First-principles data

- W2MoInSe3 (P21/m): SevenNet-0 (machine-learned potential) energy of formation -0.36 eV per atom